Simulation summary

FeCo10B3 in Fm-3m, interstitial H; r²SCAN; binding energy of one added H atom -0.17 eV; volume that one added H atom takes up 0.7 Å³